DFT results

Calculations on CaGeF6 in R-3 with full matrix elements in PBEsol, on HSE06's bands yield a μh from full matrix elements of 0.0 cm²/(V s).